DFT results

With evGW0@r²SCAN, we obtain for Al2ZrO5 [Cmcm] (-0.5% biaxial strain in the (001) plane) a calculated band gap of 7.48 eV. Calculations on Cs2CdTe2 [Ibam] with a fit to the RPA's screening (on r²SCAN's bands) yield an inverse range of the screening of 1.10 Å⁻¹. Calculations on Y2Cu2Sn [Immm, no. 71] with DFT (r2SCAN) yield a reflectance (450 nm) of 43 %, a reflectance (550 nm) of 49 %, a reflectance (633 nm) of 59 % and a reflectance (650 nm) of 59 %. With r²SCAN+rVV10, we obtain for magnesium chloride (0001)/cobalt(II) fluoride (100) a work of separation of 0.198 J/m², a shortest distance across of 3.03 Å and an interface dipole of -0.233 eV. Calculations on Na3Bi [Fm-3m, no. 225] with r²SCAN+rVV10 yield a shear modulus of 12.4 GPa, a Young's modulus of 31.3 GPa, a Poisson ratio of 0.26, a density of 4.27 g/cm³, a hydrostatic bulk modulus of 22.0 GPa and a universal anisotropy index of 6.5. Experimentally, Na3Bi (P63/mmc) has a density of 3.7 g/cm³ (X-ray density). With DFT (r2SCAN), we obtain for LiH [Fm-3m, no. 225] a bulk modulus of 36 GPa. Experimentally, it has a bulk modulus of 35.7 GPa (NaCl structure). Calculations on Ag4SiGeTe6 [Cm, no. 8] with N12 yield a volume of 30.4 Å³/atom. With hybrid DFT (HSE06), we obtain for Nb on Sc's site in amorphous Sc2O3 (remark: this method failed its lab check; a learned potential made the glass) a standard deviation over sites of the transition level above valence band (+2/+1) of 0.13 eV, a standard deviation over sites of the transition level above valence band (+1/0) of 0.14 eV and a standard deviation over sites of the transition level above valence band (0/-1) of 0.13 eV. With TPSS, we obtain for YPd2Al3 [P6/mmm] a volume of 17.5 Å³/atom. With DFT (r2SCAN), we obtain for Zr2V3Ru [P63/mmc, no. 194] an absorption of a small sphere in water (400 to 700 nm) of 11 μm²/μm³ and an absorption of a small sphere in water (700 to 1350 nm) of 3.0 μm²/μm³. Calculations on P6/mmm SrPd5(10-10) on P-4m2 InGaP2(001) [zincblende (100)] with r²SCAN+rVV10 (remark: this method failed a lab check: work of separation) yield a work of separation of 2.82 J/m². Calculations on Y5Mg4Cu [P4/mmm, no. 123] with DFT (r2SCAN) yield a magnetisation of 0.035 T and a spin polarisation at Fermi level of 8 %. Calculations on AgScS2 [R-3m, no. 166] with r²SCAN + SOC yield a valence spin splitting of 0.00 meV, a valence spin splitting coefficient α of 0.00 eV Å, a conduction spin splitting of 0.00 meV and a conduction spin splitting coefficient α of 0.00 eV Å. With DFT (r2SCAN), we obtain for Ti2MnFe [Fm-3m, no. 225] a reflectance (450 nm) of 43 %, a reflectance (550 nm) of 47 %, a reflectance (633 nm) of 48 % and a reflectance (650 nm) of 48 %. Calculations on C3H6IN3S2 [C2/c, no. 15] with r²SCAN+rVV10 yield a mean Bader basin volume (C) of 7.3 Å³, a mean Bader basin volume (H) of 4.1 Å³, a mean Bader basin volume (N) of 16.4 Å³, a mean Bader basin volume (S) of 24.3 Å³ and a mean Bader basin volume (I) of 54.5 Å³. Calculations on Np2AsN2 [P-3m1, no. 164] with DFT (r2SCAN) yield a states at Fermi level with spin-orbit coupling of 0.52 per eV per atom.